First-principles data

Crystal & Symmetry & Case & Method & Result \\
\hline
orthorhombic perovskite strontium plumbate & - & - & r2SCAN & static dielectric constant κ 21 \\
alpha-magnesium pyrovanadate & P21/c, monoclinic & Co dopant on a Mg site (Co_Mg), Wyckoff position 4e at (0.15, 0.12, 0.46) & r2SCAN with HSE06 band edges & charge-state transition level (2+/+) under the CBM 4.11 eV; charge-state transition level (+/0) referenced to the VBM 2.13 eV; charge-state transition level (+/0) under the CBM 2.65 eV; charge-state transition level (0/-) referenced to the VBM 4.01 eV \\
Co3Ir2Rh & Pmm2, orthorhombic & - & MS1 & N(E) within ~0.2 eV of E_F 1.092 states/eV per atom; degree of spin polarisation around E_F -20.94 %; maximum spin magnetic moment on a single atom 1.970 Bohr magnetons \\
BFeV & Cmcm, orthorhombic & - & r2SCAN & magnetization 0.79 T; P(E_F) 15 % \\
Cu7Hf2 & C2/m, monoclinic & - & r2SCAN & spectral width of the indefinite-permittivity range 0.00 eV; interband ε_2 averaged over 800–2500 nm 46 \\
AuNi2Pd3 & P4/mmm, tetragonal & - & r2SCAN & real relative permittivity (n² − k²) at 633 nm -12; dielectric loss factor ε″ at 633 nm wavelength 19 \\
IrRhW2 & Pmmm, orthorhombic & - & r2SCAN & L* (CIELAB colour) 83; redness (a*) -3; colour coordinate b* 1; chroma C* 4 \\
CNb2Zn & P63/mmc, hexagonal & - & r2SCAN & worst-axis resistivity scaling figure of merit ρ_0 × λ 31.3 ×10⁻¹⁶ Ω m² \\
AgF5Zn2 & Cmcm, orthorhombic & - & r2SCAN0 & static dielectric constant κ 7 \\
Ge9PbSi2 & P3m1, trigonal & - & PBEsol & lowest zone-centre optic mode frequency (negative when imaginary) 25.53 1/cm \\
magnesium oxide & Fm-3m, cubic & vacancy–Al complex (VO–AlMg) & HSE06 & E_b (positive means attraction) for Al_Mg^• + Va_O^•• ⇌ (Al_Mg-Va_O)^••• -0.76 eV; E_b (positive means attraction) for Al_Mg^• + Va_O^• ⇌ (Al_Mg-Va_O)^•• -0.46 eV; E_b (positive means attraction) for Al_Mg^• + Va_O^× ⇌ (Al_Mg-Va_O)^• 0.03 eV \\
AgAuCuZn & F-43m, cubic & - & r2SCAN & DOS(E_F) (with SOC) 0.27 per eV per atom \\